Calculated properties

According to r2SCAN+U, Cu32Hg15SnO64 (space group I-4, tetragonal) (remark: the magnetic order is undecided) has a largest atomic moment of 0.09 μB, a magnetisation of 0.01 T and a size of the spin polarisation at Fermi level of 8 %.
According to DFT (r2SCAN), LaY3Au2 (space group Pmc21, orthorhombic) has a states at the Fermi level per eV per atom of its element (La 5d) of 1.16, a states at the Fermi level per eV per atom of its element (La 4f) of 0.13, a states at the Fermi level per eV per atom of its element (Y 4d) of 0.96 and a states at the Fermi level per eV per atom of its element (Au 5d) of 0.080.